BAs(110) (F-43m) covered by BeS(110) (F-43m) was studied in r2SCAN+rVV10 (remark: this method missed its lab check), where its conduction offset (film less substrate) equals -0.15 eV.
Within r2SCAN+rVV10, InP(110) (F-43m) covered by CdS(110) (F-43m) (remark: this method missed its lab check) is found to have a conduction offset (film less substrate) of -0.29 eV. Measurements on the interface of InP with CdS find a conduction band offset of 0.3 eV (in size, (100) face, crystalline CdS on InP(100), photoemission).